Simulation summary

Task: estimate the DFT-r2SCAN result for orthorhombic Ni₄SiB in No. 62.
Answer: V_zz at the Si nucleus 4.11 ×10²¹ V/m², η of the EFG at Si 0.71, V_zz at the B nucleus 0.20 ×10²¹ V/m², η of the EFG at B 0.85, abs(C_Q) for B 0.197 MHz and highest B NQR frequency 0.110 MHz

Task: estimate the r²SCAN+rVV10 result for trigonal TlPbYBr₆ in No. 163.
Answer: V_zz at the Tl nucleus 1.82 ×10²¹ V/m², η of the EFG at Tl 0.00, V_zz at the Pb nucleus 3.14 ×10²¹ V/m², η of the EFG at Pb 0.00, V_zz at the Y nucleus -0.196 ×10²¹ V/m² and η of the EFG at Y 0.00

Task: estimate the r²SCAN+U+rVV10 result for monoclinic Rb₂WBr₆ in No. 12.
Answer: V_zz at the Rb nucleus 0.52 ×10²¹ V/m², η of the EFG at Rb 0.09, abs(C_Q) for Rb 1.69 MHz, highest Rb NQR frequency 0.848 MHz, V_zz at the W nucleus 29.1 ×10²¹ V/m² and η of the EFG at W 0.39

Task: estimate the DFT-r2SCAN result for monoclinic CoMo₂S₄ in No. 15.
Answer: V_zz at the Co nucleus 5.97 ×10²¹ V/m², η of the EFG at Co 0.26, abs(C_Q) for Co 60.6 MHz and highest Co NQR frequency 12.9 MHz

Q: What does DFT-r2SCAN give for orthorhombic Pt₂In₂Ga in No. 71?
A: The V_zz at the In nucleus is -4.49 ×10²¹ V/m², the η of the EFG at In is 0.81, the abs(C_Q) for In is 83.9 MHz, the highest In NQR frequency is 13.2 MHz, the V_zz at the Ga nucleus is 17.7 ×10²¹ V/m² and the η of the EFG at Ga is 0.62.

Task: estimate the DFT-r2SCAN result for orthorhombic Sc₄NTe₃ in No. 65.
Answer: V_zz at the N nucleus -2.80 ×10²¹ V/m², η of the EFG at N 0.38, abs(C_Q) for N 1.39 MHz and highest N NQR frequency 1.17 MHz

Q: What does r²SCAN+rVV10 give for rhombohedral GeSb₂Te₄?
A: The V_zz at the Ge nucleus is 0.54 ×10²¹ V/m², the η of the EFG at Ge is 0.00, the abs(C_Q) for Ge is 2.55 MHz and the highest Ge NQR frequency is 0.425 MHz.

Task: estimate the DFT-r2SCAN result for tetragonal Y₂MgIr₅B₂ in No. 127.
Answer: V_zz at the Y nucleus 9.98 ×10²¹ V/m², η of the EFG at Y 0.16, V_zz at the Mg nucleus 0.46 ×10²¹ V/m², η of the EFG at Mg 0.00, abs(C_Q) for Mg 2.20 MHz and highest Mg NQR frequency 0.661 MHz